Computed values

| compound | space group | system | theory | wire-grid PER at 365 nm [dB] | transmittance of the wire-grid polariser at a wavelength of 365 nm [%] |
|---|---|---|---|---|---|
| Pd₃NiO₆ | Pmc2₁ | - | Meep, on r²SCAN+U | 22.5 | 66 |
| AlIrOsTi | F-43m | gap: G0W0, wavelength: 365, period: 100, width: 30, height: 150 | Meep, on r²SCAN with the gap of G0W0@r²SCAN | 49.9 | 55 |